Simulation summary

r²SCAN run on MgHfZnGa in Pmmm finished: states at the Fermi level per eV per atom of its element (Hf 5d) = 0.85, states at the Fermi level per eV per atom of its element (Zn 3d) = 0.010, states at the Fermi level per eV per atom of its element (Ga 4s) = 0.005, states at the Fermi level per eV per atom of its element (Ga 4p) = 0.14
r²SCAN run on Ag2Mg4La in Cmmm finished: states at the Fermi level per eV per atom of its element (La 5d) = 1.40, states at the Fermi level per eV per atom of its element (La 4f) = 0.13, states at the Fermi level per eV per atom of its element (Ag 4d) = 0.044
r²SCAN run on In9Pd2Ba in P6/mmm finished: states at the Fermi level per eV per atom of its element (Ba 5d) = 0.45, states at the Fermi level per eV per atom of its element (Pd 4d) = 0.23, states at the Fermi level per eV per atom of its element (In 5s) = 0.15, states at the Fermi level per eV per atom of its element (In 5p) = 0.25
r2SCAN+rVV10 run on La5SbSe4 in I4/mmm finished: states at the Fermi level per eV per atom of its element (La 5d) = 0.75, states at the Fermi level per eV per atom of its element (La 4f) = 0.19, states at the Fermi level per eV per atom of its element (Sb 5s) = 0.003, states at the Fermi level per eV per atom of its element (Sb 5p) = 0.088, states at the Fermi level per eV per atom of its element (Se 4p) = 0.063
r²SCAN run on Al12Ru4Tb3 in P6_3/mmc finished: states at the Fermi level per eV per atom of its element (Tb 5d) = 0.59, states at the Fermi level per eV per atom of its element (Ru 4d) = 0.54, states at the Fermi level per eV per atom of its element (Al 3p) = 0.23
r²SCAN run on In6Mg6Sr in Immm finished: states at the Fermi level per eV per atom of its element (Sr 4d) = 0.36, states at the Fermi level per eV per atom of its element (In 5s) = 0.087, states at the Fermi level per eV per atom of its element (In 5p) = 0.38
r²SCAN run on Sc3Ni2In in P4/mmm finished: states at the Fermi level per eV per atom of its element (Sc 3d) = 0.59, states at the Fermi level per eV per atom of its element (Ni 3d) = 0.46, states at the Fermi level per eV per atom of its element (In 5s) = 0.031, states at the Fermi level per eV per atom of its element (In 5p) = 0.32
r²SCAN run on Ga6AgY in P4/mmm finished: states at the Fermi level per eV per atom of its element (Y 4d) = 0.27, states at the Fermi level per eV per atom of its element (Ag 4d) = 0.020, states at the Fermi level per eV per atom of its element (Ga 4s) = 0.050, states at the Fermi level per eV per atom of its element (Ga 4p) = 0.12
r²SCAN run on Pt2NiCo in Pmmm finished: states at the Fermi level per eV per atom of its element (Co 3d) = 1.04, states at the Fermi level per eV per atom of its element (Ni 3d) = 1.33, states at the Fermi level per eV per atom of its element (Pt 5d) = 0.41
r²SCAN run on Al2IrTi3N in Fd-3m finished: states at the Fermi level per eV per atom of its element (Ti 3d) = 0.70, states at the Fermi level per eV per atom of its element (Ir 5d) = 0.36, states at the Fermi level per eV per atom of its element (Al 3p) = 0.31, states at the Fermi level per eV per atom of its element (N 2p) = 0.030
r²SCAN run on Cu2LaAs2O4Te2 in C2/m finished: states at the Fermi level per eV per atom of its element (Te 5s) = 0.009, states at the Fermi level per eV per atom of its element (Te 5p) = 0.60
r²SCAN run on Sn2GaAu4Sb in P2/m finished: states at the Fermi level per eV per atom of its element (Au 5d) = 0.10, states at the Fermi level per eV per atom of its element (Ga 4s) = 0.096, states at the Fermi level per eV per atom of its element (Ga 4p) = 0.55, states at the Fermi level per eV per atom of its element (Sn 5s) = 0.089, states at the Fermi level per eV per atom of its element (Sn 5p) = 0.56, states at the Fermi level per eV per atom of its element (Sb 5s) = 0.055